Simulation summary

Cu1 Pt1 Sc3 in P2/m by vdW-DF3-opt2 => volume 19.7 Å³/atom
C4 Ti2 V1 W1 in Pmm2, fixed WMo2VC4 cell by HSE => computed band gap 0.00 eV
AgAu2Pb in Cmc21 by r²SCAN (remark: doubtful) => density of states within about 0.2 eV of the Fermi level 0.352 states/eV per atom
KCuZnS2 in Cmme by r²SCAN => electron density of states mass 0.46 m_e, effective density of conduction states at 300 K 7.7e+18 per cm³, distance to the next conduction band 0.14 eV, hole mass 1.5 m_e, hole density of states mass 2.7 m_e, effective density of valence states at 300 K 1.1e+20 per cm³
ordered Cs0.5Rb0.5SnP in P3m1 by r²SCAN => net moment 0.00 μB/atom
PbSnBrCl3 in Cmcm by r2SCAN+rVV10 => hole density of states mass 4.3 m_e, effective density of valence states at 300 K 2.2e+20 per cm³, distance to the next valence band 0.42 eV
β-Si3N4, Na_Si by r2SCAN with HSE06 band edges => unpaired electrons (charge +3) 0.00, unpaired electrons (charge +1) 0.00, unpaired electrons (charge 0) 3, unpaired electrons (charge -1) 2, unpaired electrons (charge -2) 1, unpaired electrons (charge -3) 0.00
ordered W0.4Mo0.6S1.8Se0.2, N_S (site 8 of 9) in a sheet, dopant: N, 5.56% by HSE => computed widest gap near the Fermi level 1.122 eV, computed gap between filled and empty levels 0.000 eV
Au2 Mo1 Ni1 in P4mm, (110)-oriented surface, slab thickness = 3.9 Å by HSE => computed band gap 0.00 eV
F1 H1 La2 Se2 in P-6m2 by GGA-PBEsol => volume 19.7 Å³/atom
B6 F2 O11 Sr3 in P21, n-type carriers by r2SCAN + SOC => highest power factor over relaxation time (300 K) 3.2 ×10¹⁰ W/(m K² s), highest power factor over relaxation time (600 K) 8.8 ×10¹⁰ W/(m K² s), highest power factor over relaxation time (900 K) 15 ×10¹⁰ W/(m K² s)
Cl1 O4 Pr1 S1 in P21/c by r²SCAN => strongest infrared line 1150 cm-1, strongest infrared line's intensity 889 km/mol, total infrared intensity 4781 km/mol, highest polar longitudinal frequency 1287 cm-1
Pm-3m TiTc(111) on I4/mmm Ba4As2O(001) by r2SCAN+rVV10 (remark: this method failed a lab check: work of separation) => work of separation 1.65 J/m²
As1 O6 Pt1 Sr1 in P312 by r²SCAN => log moment slope with log volume 0.07, hydrostatic bulk modulus 106 GPa
Nb2 O4 Sr1 in Pbcm by r²SCAN => bulk modulus 160 GPa
Pt3 S2 Se4 in P3m1, fixed Sn3S2Se4 cell by HSEsol+SOC => computed smallest direct gap 1.181 eV
Zr5FeAu2 in R-3m by r²SCAN => volume 20.0 Å³/atom
LiPtSe in F-43m by r2SCAN+rVV10 => energy of formation -0.49 eV/atom
Ce2 Rb3 Se6 Tl1 in C2/m by r2SCAN+rVV10 => electron density of states mass 26 m_e, effective density of conduction states at 300 K 3.2e+21 per cm³, distance to the next conduction band 0.00 eV, hole mass 3.5 m_e, hole density of states mass 4.8 m_e, effective density of valence states at 300 K 2.6e+20 per cm³
Cr2 Ni9 Ti1 in P4/mmm by r²SCAN => site moments (Cr) 2.61 μB
Au1 Rb1 Te2 in P4/mbm by r2SCAN+rVV10 shifted to the HSE06 gap => computed onset above band gap 0.51 eV, onset of direct absorption at 10 per μm 1.90 eV, efficiency of an ideal solar cell 0.5 μm thick by direct absorption 18.3 %
Pd2 Sr1 Zr1 in P4/mmm by r²SCAN => plasma frequency 4.16 eV, rms Fermi velocity 5.02 ×10⁵ m/s, resistivity times mean free path 15.2 ×10⁻¹⁶ Ω m², lowest plasma frequency 3.27 eV, highest plasma frequency 4.54 eV, resistivity times mean free path along best axis 13.6 ×10⁻¹⁶ Ω m²
Ag1 As2 Ni1 Sr2 in P-6m2 by r²SCAN => interband ε2 (3 eV) 9.1, interband ε2 (5 eV) 6.4
ordered Mg0.5Zn0.5Rh in P4/mmm by r²SCAN => computed band gap 0.00 eV